| Formula | Space group | Method | Result |
|---|---|---|---|
| PaRb<sub>2</sub>Sb<sub>2</sub>S<sub>6</sub> | C2/m | r2SCAN+rVV10 shifted to the HSE06 gap | refractive index at 589 nm (perpendicular to the ab plane) 2.35; refractive index at 589 nm (along a) 2.81; refractive index at 589 nm (along b) 2.84 |
| AgHoBaSe<sub>3</sub> | Cmcm | r2SCAN+rVV10 shifted to the HSE06 gap | refractive index at 589 nm (along a) 2.81; refractive index at 589 nm (along b) 2.72; refractive index at 589 nm (along c) 2.77 |
| Ni<sub>2</sub>AgF<sub>6</sub> | P-1 | r2SCAN+U shifted to the HSE06 gap | refractive index at 589 nm (at 43° from a) 1.67; refractive index at 589 nm (at 40° from b) 2.02; refractive index at 589 nm (at 34° from c) 2.09 |
| FrAgCu2Se2 | C2/m | r2SCAN+rVV10 shifted to the HSE06 gap | refractive index at 589 nm (along c) 2.25; refractive index at 589 nm (along a) 2.48; refractive index at 589 nm (along b) 2.58 |